DFT results

- orthorhombic CsLuCdSe3 (space group Cmcm): DFT-r2SCAN magnetic moment 0.00 μB/formula unit
- trigonal Ba2SrFe2PbO9 (space group P-3m1): DFT-HSE06 (remark: another spin order may be lower) net moment 8.00 μB/formula unit
- TiAl3-type VPd3: v2-sregTM (remark: not the ground state) total magnetic moment per formula unit 0.60 μB
- tetragonal Mn2Fe2PtNi3 (space group I4mm): DFT-PBEsol (remark: another spin order may be lower) magnetic moment 10.34 μB per formula unit